{"compound": "GaAlSb2", "space_group": "I-42d", "method": "r²SCAN", "slope of Eg(T) at T = 300 K [meV/K]": -0.33, "zero-point renormalization of the band gap [meV]": -44, "total bandgap shift (zero-point + thermal) at 300 K [meV]": -115, "change in band gap from 0 to 300 K [meV]": -71, "average high-frequency dielectric constant ε∞": 12.20}
{"compound": "lithium magnesium manganese nitride Li31Mg8Mn7N28", "space_group": "P1", "method": "r²SCAN", "volume per atom [Å3/atom]": 10.0}
{"compound": "mercury zinc sulfide HgZnS2", "space_group": "Pmn21", "system": "conduction electrons", "method": "HSE06 + spin-orbit coupling", "thermopower at 300 K for a doping level of 1e+18 cm⁻³ [uV/K]": -250, "thermopower at 300 K for a doping level of 1e+19 cm⁻³ [uV/K]": -92, "thermopower at 300 K for a doping level of 1e+20 cm⁻³ [uV/K]": -25}
{"compound": "intermetallic Ta6InSn", "space_group": "Pm-3", "method": "HSE", "calculated band gap Eg [eV]": 0.00}
{"compound": "rubidium lithium beryllium telluride RbLiBeTe2", "space_group": "I-4m2", "method": "r2SCAN+rVV10", "4p orbital population per Rb atom (occupied states)": 6.0, "centroid of the occupied Rb 4p PDOS (E_VBM = 0) [eV]": -11.18, "5s orbital population per Te atom (occupied states)": 1.7, "centroid of the occupied Te 5s PDOS (E_VBM = 0) [eV]": -10.25, "5p orbital population per Te atom (occupied states)": 4.8, "centroid of the occupied Te 5p PDOS (E_VBM = 0) [eV]": -1.74}
{"compound": "Hf3Rh4Ge2Si2", "space_group": "Immm", "method": "r²SCAN", "mean Bader charge on hafnium atoms [e]": 1.72, "mean Bader charge on rhodium atoms [e]": -1.01, "mean Bader charge on germanium atoms [e]": -0.91, "mean Bader charge on silicon atoms [e]": 0.35}
{"compound": "potassium lanthanum dysprosium telluride K3La2DyTe6", "space_group": "C2/m", "method": "r2SCAN+rVV10", "electron effective mass along a direction 2° from the reciprocal axis c* [mₑ]": 0.70, "me* perpendicular to that axis [mₑ]": 0.51}
{"compound": "tetragonal V5Si3", "system": "structure relaxed at the r²SCAN level", "method": "RPA", "enthalpy of formation [eV atom⁻¹]": -0.56, "measured": "formation enthalpy = -94 kcal/mol (298 K)"}
{"compound": "AgGa9Al2", "space_group": "C2/m", "method": "r²SCAN", "principal EFG component Vzz at the Ag site [×10²¹ V/m²]": -5.86, "asymmetry parameter of the electric field gradient at Ag": 0.13, "principal EFG component Vzz at the Al site [×10²¹ V/m²]": -2.49, "asymmetry parameter of the electric field gradient at Al": 0.18, "Al quadrupolar coupling magnitude [MHz]": 8.82, "Al NQR frequency ν_NQR (highest line) [MHz]": 2.63}
{"compound": "calcium manganese iodide Ca2MnI6", "space_group": "P-31m", "method": "HSE06+BSE", "EB of the lowest-lying direct exciton [eV]": 0.926, "E_opt (first bright exciton) [eV]": 3.580, "BSE refractive index at 589 nm": 2.070}
{"compound": "cubic HfW2O8", "method": "r²SCAN", "volume per atom [Å3/atom]": 17.5}
{"compound": "LaPS4", "space_group": "I41/acd", "method": "r2SCAN+rVV10 and r2SCAN", "dimensionless Fröhlich coupling strength for electrons": 3.12, "electron polaron binding energy [meV]": 99, "average LO phonon energy [meV]": 30}
{"compound": "Ca3Cd3CoO8", "space_group": "R-3m", "method": "r2SCAN+U", "enthalpy of formation [eV atom⁻¹]": -2.03}
{"compound": "CdInGaSnO6", "space_group": "R3", "system": "temperature: 300, bands: hse06, carriers: electrons, doping: 19", "method": "strained cells' levels (r2SCAN, without spin-orbit coupling)", "deformation potential Ξ of the conduction band [eV]": 7.1}
{"compound": "L-SbOF", "system": "substitutional Cl on the O site", "method": "HSE", "remark": "further charges may be stable", "transition level (+/−) above Ev [eV]": 3.04, "transition level (+/−) below Ec [eV]": 1.15}
{"compound": "lithium calcium nickel oxide LiCa6Ni3O12", "space_group": "R32", "system": "double counting: following, kelvin: 600", "method": "r2SCAN+DMFT at 600 K", "proportion of states on the magnetic ions at the poorer edge of the DMFT band gap, defined as 0 if the gap is absent or set by a broad band [%]": 0.00}
{"compound": "CaB4O7", "space_group": "Pmn21", "method": "r²SCAN", "vibrational Helmholtz free energy at 50 K [meV per atom]": 122, "vibrational Helmholtz free energy at 100 K [meV per atom]": 121, "vibrational Helmholtz free energy at 200 K [meV per atom]": 118, "vibrational Helmholtz free energy at 298 K [meV per atom]": 110, "vibrational Helmholtz free energy at 600 K [meV per atom]": 62, "vibrational Helmholtz free energy at 1000 K [meV per atom]": -50}
{"compound": "intermetallic ScNi2Sn", "space_group": "P63/mmc", "method": "r²SCAN", "C11 [GPa]": 237, "C12 [GPa]": 108, "C13 [GPa]": 81.8, "C33 [GPa]": 184, "C44 [GPa]": 52.1}
{"compound": "intermetallic TaNi9Al2", "space_group": "P4/mmm", "method": "r²SCAN", "net spin moment with SOC [μB per formula unit]": 0.77}
{"compound": "LaUO2Cl2", "space_group": "P4mm", "system": "at 300 K", "method": "r2SCAN+U", "lattice thermal conductivity κL of an individual 100 nm crystallite along the a axis [W/(m K)]": 3.7, "κL ∥ b (within one 100 nm grain) [W/(m K)]": 3.7, "κL along c in a single 100 nm grain [W/(m K)]": 1.2}
{"compound": "Mn2Co2Ni2InAl", "space_group": "P-4m2", "method": "r²SCAN", "magnetic moment per atom [μB per atom]": 1.27}
{"compound": "BaCaOTe", "space_group": "P63mc", "method": "GGA-PBEsol", "electron effective mass m* [mₑ]": 0.34}
{"compound": "ErCr2Ga2", "space_group": "I4/mmm", "method": "r²SCAN", "magnetic moment per atom [μB per atom]": 0.55}
{"compound": "cesium iridium oxide Cs3Ir2O6", "space_group": "R-3", "method": "r²SCAN", "electron density-of-states effective mass [mₑ]": 13, "conduction band effective density of states Nc at 300 K [cm⁻³]": 1.2e+21, "CB1–CB2 separation within the CBM spin channel [eV]": 0.00, "energy of the opposite-spin conduction band minimum above the CBM [eV]": 0.01, "effective hole mass [mₑ]": 1.8, "mdh* [mₑ]": 9.8}